First-principles data

| Formula | Space group | Case | Functional | Remark | Result |
|---|---|---|---|---|---|
| Cu2ZnGeTe3S | Cm | holes | r2SCAN with spin–orbit coupling | The undoped crystal's own electrons and holes change the coefficient by 10 μV/K or more up to 10¹⁹ per cm³ at 300 K, up to 10²⁰ at 600 K and up to 10²⁰ at 900 K, and the second set's often at heavier doping and lower temperature too. Those values, of which some even have their sign reversed, hang on the overlap, and on giving electrons and holes the same relaxation time. r2SCAN can close a real gap. HSE06 gives these bands a gap of 0.41 eV | highest power factor over relaxation time (300 K) 10 ×10¹⁰ W/(m K² s); highest power factor over relaxation time (600 K) 33 ×10¹⁰ W/(m K² s); highest power factor over relaxation time (900 K) 57 ×10¹⁰ W/(m K² s) |
| Bi₂Cd₂KNa | No. 99 | - | r2SCAN meta-GGA | - | lattice constant a 4.806 Å; lattice constant c 8.278 Å; density 6.122 g/cm³; mean distance to the nearest neighbour 3.193 Å; mean distance from Bi to its 4 nearest neighbours 3.043 Å |
| β-gallium(II) sulfide | - | As substituting for S (As_S) | r2SCAN+rVV10 with HSE06 band edges | - | transition level above valence band (0/-1) 0.55 eV; transition level below conduction band (0/-1) 1.78 eV |
| C₇H₁₄NNaO₉P₂ | No. 2 | - | r2SCAN+rVV10 | - | quadrupole coupling size (N) 1.31 MHz; highest NQR line (N) 1.20 MHz |